Computed values

trigonal LiMn2Si2Te6 [P-31c] by the study of a magnetic slab (r2SCAN) → rise of the most magnetic element's moment at the face -0.08 μB